Calculated properties

junction between Sr<sub>0.5</sub>Ca<sub>0.5</sub>SnO<sub>3</sub> and LaGa<sub>0.5</sub>Sc<sub>0.5</sub>O<sub>3</sub>, strained to SrZr<sub>0.5</sub>Ti<sub>0.5</sub>O<sub>3</sub> (001) by a dielectric-dependent hybrid with spin–orbit coupling (remark: this method failed a lab check: barrier for electrons) → conduction band discontinuity ΔE<sub>c</sub> (positive if higher in LaGa<sub>0.5</sub>Sc<sub>0.5</sub>O<sub>3</sub>) 2.624 eV
junction between In<sub>0.4375</sub>Al<sub>0.5625</sub>As<sub>0.875</sub>P<sub>0.125</sub> and In<sub>0.625</sub>Al<sub>0.375</sub>As<sub>0.875</sub>P<sub>0.125</sub>, strained to InP (001) by HSE06 with spin–orbit coupling → conduction band discontinuity ΔE<sub>c</sub> (positive if higher in In<sub>0.625</sub>Al<sub>0.375</sub>As<sub>0.875</sub>P<sub>0.125</sub>) -0.260 eV, valence band discontinuity ΔE<sub>v</sub> (positive if higher in In<sub>0.4375</sub>Al<sub>0.5625</sub>As<sub>0.875</sub>P<sub>0.125</sub>) -0.076 eV, calculated bandgap of In<sub>0.4375</sub>Al<sub>0.5625</sub>As<sub>0.875</sub>P<sub>0.125</sub> 1.596 eV, calculated bandgap of In<sub>0.625</sub>Al<sub>0.375</sub>As<sub>0.875</sub>P<sub>0.125</sub> 1.259 eV
junction between InAs<sub>0.6875</sub>P<sub>0.3125</sub> and CdSe, strained to In<sub>0.125</sub>Ga<sub>0.875</sub>Sb (110) by HSE06 with spin–orbit coupling (remark: this method failed a lab check: barrier for electrons) → conduction band discontinuity ΔE<sub>c</sub> (positive if higher in CdSe) 0.298 eV
junction between In<sub>0.6875</sub>Ga<sub>0.3125</sub>Sb and In<sub>0.25</sub>Al<sub>0.75</sub>Sb, strained to In<sub>0.6875</sub>Al<sub>0.3125</sub>Sb (001) by HSE06 with spin–orbit coupling → conduction band discontinuity ΔE<sub>c</sub> (positive if higher in In<sub>0.25</sub>Al<sub>0.75</sub>Sb) 0.842 eV, valence band discontinuity ΔE<sub>v</sub> (positive if higher in In<sub>0.6875</sub>Ga<sub>0.3125</sub>Sb) 0.239 eV, calculated bandgap of In<sub>0.6875</sub>Ga<sub>0.3125</sub>Sb 0.0676 eV, calculated bandgap of In<sub>0.25</sub>Al<sub>0.75</sub>Sb 1.15 eV
junction between MgS<sub>0.75</sub>Te<sub>0.25</sub> and InP, strained to InP (110) by HSE06 with spin–orbit coupling (remark: this method failed a lab check: barrier for electrons) → conduction band discontinuity ΔE<sub>c</sub> (positive if higher in InP) -0.794 eV
Zn0.125Cd0.875Se/Cd0.125Mg0.875Se on Zn0.25Cd0.75Se(001) by HSE06 with spin–orbit coupling → conduction band discontinuity ΔE<sub>c</sub> (positive if higher in Cd<sub>0.125</sub>Mg<sub>0.875</sub>Se) 0.988 eV, valence band discontinuity ΔE<sub>v</sub> (positive if higher in Zn<sub>0.125</sub>Cd<sub>0.875</sub>Se) 0.696 eV, calculated bandgap of Zn<sub>0.125</sub>Cd<sub>0.875</sub>Se 1.44 eV, calculated bandgap of Cd<sub>0.125</sub>Mg<sub>0.875</sub>Se 3.12 eV
junction between InAs and Al<sub>0.5625</sub>Ga<sub>0.4375</sub>Sb, strained to InAs (001) by HSE06 with spin–orbit coupling → conduction band discontinuity ΔE<sub>c</sub> (positive if higher in Al<sub>0.5625</sub>Ga<sub>0.4375</sub>Sb) 1.32 eV, valence band discontinuity ΔE<sub>v</sub> (positive if higher in InAs) -0.395 eV, calculated bandgap of InAs 0.300 eV, calculated bandgap of Al<sub>0.5625</sub>Ga<sub>0.4375</sub>Sb 1.22 eV
In0.25Al0.25Ga0.5As0.3125P0.6875/Al0.6875Ga0.3125As0.4375P0.5625 on GaAs0.5P0.5(001) by HSE06 with spin–orbit coupling → conduction band discontinuity ΔE<sub>c</sub> (positive if higher in Al<sub>0.6875</sub>Ga<sub>0.3125</sub>As<sub>0.4375</sub>P<sub>0.5625</sub>) -0.191 eV, valence band discontinuity ΔE<sub>v</sub> (positive if higher in In<sub>0.25</sub>Al<sub>0.25</sub>Ga<sub>0.5</sub>As<sub>0.3125</sub>P<sub>0.6875</sub>) 0.280 eV, calculated bandgap of In<sub>0.25</sub>Al<sub>0.25</sub>Ga<sub>0.5</sub>As<sub>0.3125</sub>P<sub>0.6875</sub> 1.96 eV, calculated bandgap of Al<sub>0.6875</sub>Ga<sub>0.3125</sub>As<sub>0.4375</sub>P<sub>0.5625</sub> 2.05 eV
GaAs0.375Sb0.625/Al0.8125Ga0.1875As0.4375Sb0.5625 on InP(001) by HSE06 with spin–orbit coupling → conduction band discontinuity ΔE<sub>c</sub> (positive if higher in Al<sub>0.8125</sub>Ga<sub>0.1875</sub>As<sub>0.4375</sub>Sb<sub>0.5625</sub>) 0.411 eV, valence band discontinuity ΔE<sub>v</sub> (positive if higher in GaAs<sub>0.375</sub>Sb<sub>0.625</sub>) 0.429 eV, calculated bandgap of GaAs<sub>0.375</sub>Sb<sub>0.625</sub> 0.648 eV, calculated bandgap of Al<sub>0.8125</sub>Ga<sub>0.1875</sub>As<sub>0.4375</sub>Sb<sub>0.5625</sub> 1.49 eV
junction between Si<sub>0.1875</sub>Ge<sub>0.8125</sub> and Si<sub>0.75</sub>Ge<sub>0.25</sub>, strained to Si<sub>0.25</sub>Ge<sub>0.75</sub> (001) by HSE06 with spin–orbit coupling → conduction band discontinuity ΔE<sub>c</sub> (positive if higher in Si<sub>0.75</sub>Ge<sub>0.25</sub>) -0.566 eV, valence band discontinuity ΔE<sub>v</sub> (positive if higher in Si<sub>0.1875</sub>Ge<sub>0.8125</sub>) 0.338 eV, calculated bandgap of Si<sub>0.1875</sub>Ge<sub>0.8125</sub> 0.932 eV, calculated bandgap of Si<sub>0.75</sub>Ge<sub>0.25</sub> 0.704 eV
junction between ZnSe and Zn<sub>0.8125</sub>Cd<sub>0.1875</sub>S<sub>0.3125</sub>Se<sub>0.6875</sub>, strained to GaAs (001) by HSE06 with spin–orbit coupling → conduction band discontinuity ΔE<sub>c</sub> (positive if higher in Zn<sub>0.8125</sub>Cd<sub>0.1875</sub>S<sub>0.3125</sub>Se<sub>0.6875</sub>) -0.190 eV, valence band discontinuity ΔE<sub>v</sub> (positive if higher in ZnSe) 0.161 eV, calculated bandgap of ZnSe 2.318 eV, calculated bandgap of Zn<sub>0.8125</sub>Cd<sub>0.1875</sub>S<sub>0.3125</sub>Se<sub>0.6875</sub> 2.289 eV
PbHfO3/LaSc0.25Y0.75O3 on PbHfO3(001) by a dielectric-dependent hybrid with spin–orbit coupling (remark: this method failed a lab check: barrier for electrons) → conduction band discontinuity ΔE<sub>c</sub> (positive if higher in LaSc<sub>0.25</sub>Y<sub>0.75</sub>O<sub>3</sub>) 2.514 eV
In0.625Al0.375As/In0.625Ga0.375As0.625P0.375 on InP(001) by HSE06 with spin–orbit coupling → conduction band discontinuity ΔE<sub>c</sub> (positive if higher in In<sub>0.625</sub>Ga<sub>0.375</sub>As<sub>0.625</sub>P<sub>0.375</sub>) -0.231 eV, valence band discontinuity ΔE<sub>v</sub> (positive if higher in In<sub>0.625</sub>Al<sub>0.375</sub>As) -0.047 eV, calculated bandgap of In<sub>0.625</sub>Al<sub>0.375</sub>As 1.149 eV, calculated bandgap of In<sub>0.625</sub>Ga<sub>0.375</sub>As<sub>0.625</sub>P<sub>0.375</sub> 0.871 eV
junction between Zn<sub>0.75</sub>Cd<sub>0.25</sub>S<sub>0.0625</sub>Te<sub>0.9375</sub> and ZnTe, strained to ZnTe (001) by HSE06 with spin–orbit coupling → conduction band discontinuity ΔE<sub>c</sub> (positive if higher in ZnTe) 0.309 eV, valence band discontinuity ΔE<sub>v</sub> (positive if higher in Zn<sub>0.75</sub>Cd<sub>0.25</sub>S<sub>0.0625</sub>Te<sub>0.9375</sub>) 0.006 eV, calculated bandgap of Zn<sub>0.75</sub>Cd<sub>0.25</sub>S<sub>0.0625</sub>Te<sub>0.9375</sub> 1.674 eV, calculated bandgap of ZnTe 1.989 eV
In0.4375Al0.375Ga0.1875As0.9375P0.0625/In0.4375Ga0.5625As on InP(001) by HSE06 with spin–orbit coupling → conduction band discontinuity ΔE<sub>c</sub> (positive if higher in In<sub>0.4375</sub>Ga<sub>0.5625</sub>As) -0.406 eV, valence band discontinuity ΔE<sub>v</sub> (positive if higher in In<sub>0.4375</sub>Al<sub>0.375</sub>Ga<sub>0.1875</sub>As<sub>0.9375</sub>P<sub>0.0625</sub>) -0.215 eV, calculated bandgap of In<sub>0.4375</sub>Al<sub>0.375</sub>Ga<sub>0.1875</sub>As<sub>0.9375</sub>P<sub>0.0625</sub> 1.248 eV, calculated bandgap of In<sub>0.4375</sub>Ga<sub>0.5625</sub>As 0.627 eV
junction between In<sub>0.25</sub>Al<sub>0.375</sub>Ga<sub>0.375</sub>As and AlAs<sub>0.8125</sub>P<sub>0.0625</sub>Sb<sub>0.125</sub>, strained to InP (001) by HSE06 with spin–orbit coupling → conduction band discontinuity ΔE<sub>c</sub> (positive if higher in AlAs<sub>0.8125</sub>P<sub>0.0625</sub>Sb<sub>0.125</sub>) 0.191 eV, valence band discontinuity ΔE<sub>v</sub> (positive if higher in In<sub>0.25</sub>Al<sub>0.375</sub>Ga<sub>0.375</sub>As) 0.131 eV, calculated bandgap of In<sub>0.25</sub>Al<sub>0.375</sub>Ga<sub>0.375</sub>As 1.185 eV, calculated bandgap of AlAs<sub>0.8125</sub>P<sub>0.0625</sub>Sb<sub>0.125</sub> 1.507 eV
junction between Si<sub>0.25</sub>Ge<sub>0.75</sub> and Si<sub>0.125</sub>Ge<sub>0.875</sub>, strained to Si<sub>0.25</sub>Ge<sub>0.75</sub> (001) by HSE06 with spin–orbit coupling → conduction band discontinuity ΔE<sub>c</sub> (positive if higher in Si<sub>0.125</sub>Ge<sub>0.875</sub>) 0.058 eV, valence band discontinuity ΔE<sub>v</sub> (positive if higher in Si<sub>0.25</sub>Ge<sub>0.75</sub>) -0.126 eV, calculated bandgap of Si<sub>0.25</sub>Ge<sub>0.75</sub> 0.925 eV, calculated bandgap of Si<sub>0.125</sub>Ge<sub>0.875</sub> 0.856 eV
junction between InAs and In<sub>0.4375</sub>Ga<sub>0.5625</sub>As<sub>0.0625</sub>P<sub>0.4375</sub>Sb<sub>0.5</sub>, strained to InAs (001) by HSE06 with spin–orbit coupling → conduction band discontinuity ΔE<sub>c</sub> (positive if higher in In<sub>0.4375</sub>Ga<sub>0.5625</sub>As<sub>0.0625</sub>P<sub>0.4375</sub>Sb<sub>0.5</sub>) 0.600 eV, valence band discontinuity ΔE<sub>v</sub> (positive if higher in InAs) -0.286 eV, calculated bandgap of InAs 0.300 eV, calculated bandgap of In<sub>0.4375</sub>Ga<sub>0.5625</sub>As<sub>0.0625</sub>P<sub>0.4375</sub>Sb<sub>0.5</sub> 0.614 eV
junction between InAs<sub>0.1875</sub>P<sub>0.8125</sub> and In<sub>0.875</sub>Al<sub>0.125</sub>As<sub>0.25</sub>P<sub>0.75</sub>, strained to InP (110) by HSE06 with spin–orbit coupling → conduction band discontinuity ΔE<sub>c</sub> (positive if higher in In<sub>0.875</sub>Al<sub>0.125</sub>As<sub>0.25</sub>P<sub>0.75</sub>) 0.106 eV, valence band discontinuity ΔE<sub>v</sub> (positive if higher in InAs<sub>0.1875</sub>P<sub>0.8125</sub>) 0.061 eV, calculated bandgap of InAs<sub>0.1875</sub>P<sub>0.8125</sub> 1.180 eV, calculated bandgap of In<sub>0.875</sub>Al<sub>0.125</sub>As<sub>0.25</sub>P<sub>0.75</sub> 1.348 eV
InAs/InAs0.625P0.375 on InAs0.75P0.25(001) by HSE06 with spin–orbit coupling → conduction band discontinuity ΔE<sub>c</sub> (positive if higher in InAs<sub>0.625</sub>P<sub>0.375</sub>) 0.170 eV, valence band discontinuity ΔE<sub>v</sub> (positive if higher in InAs) 0.161 eV, calculated bandgap of InAs 0.308 eV, calculated bandgap of InAs<sub>0.625</sub>P<sub>0.375</sub> 0.638 eV
junction between Al<sub>0.375</sub>Ga<sub>0.625</sub>As and Al<sub>0.6875</sub>Ga<sub>0.3125</sub>As, strained to GaAs (001) by HSE06 with spin–orbit coupling → conduction band discontinuity ΔE<sub>c</sub> (positive if higher in Al<sub>0.6875</sub>Ga<sub>0.3125</sub>As) -0.040 eV, valence band discontinuity ΔE<sub>v</sub> (positive if higher in Al<sub>0.375</sub>Ga<sub>0.625</sub>As) 0.182 eV, calculated bandgap of Al<sub>0.375</sub>Ga<sub>0.625</sub>As 1.812 eV, calculated bandgap of Al<sub>0.6875</sub>Ga<sub>0.3125</sub>As 1.954 eV
β-Al1.25Ga0.75O3/β-Ga2O3 on β-AlGaO3(−201) by a dielectric-dependent hybrid with spin–orbit coupling → conduction band discontinuity ΔE<sub>c</sub> (positive if higher in β-Ga<sub>2</sub>O<sub>3</sub>) -1.08 eV, calculated bandgap of β-Al<sub>1.25</sub>Ga<sub>0.75</sub>O<sub>3</sub> 6.65 eV, calculated bandgap of β-Ga<sub>2</sub>O<sub>3</sub> 5.24 eV
junction between AlAs<sub>0.8125</sub>Sb<sub>0.1875</sub> and In<sub>0.5625</sub>Al<sub>0.1875</sub>Ga<sub>0.25</sub>As, strained to InP (001) by HSE06 with spin–orbit coupling → conduction band discontinuity ΔE<sub>c</sub> (positive if higher in In<sub>0.5625</sub>Al<sub>0.1875</sub>Ga<sub>0.25</sub>As) -0.503 eV, valence band discontinuity ΔE<sub>v</sub> (positive if higher in AlAs<sub>0.8125</sub>Sb<sub>0.1875</sub>) -0.107 eV, calculated bandgap of AlAs<sub>0.8125</sub>Sb<sub>0.1875</sub> 1.49 eV, calculated bandgap of In<sub>0.5625</sub>Al<sub>0.1875</sub>Ga<sub>0.25</sub>As 0.882 eV
Al0.875Ga0.125As/Al0.375Ga0.625As on GaAs(001) by HSE06 with spin–orbit coupling → conduction band discontinuity ΔE<sub>c</sub> (positive if higher in Al<sub>0.375</sub>Ga<sub>0.625</sub>As) 0.143 eV, valence band discontinuity ΔE<sub>v</sub> (positive if higher in Al<sub>0.875</sub>Ga<sub>0.125</sub>As) -0.295 eV, calculated bandgap of Al<sub>0.875</sub>Ga<sub>0.125</sub>As 1.965 eV, calculated bandgap of Al<sub>0.375</sub>Ga<sub>0.625</sub>As 1.812 eV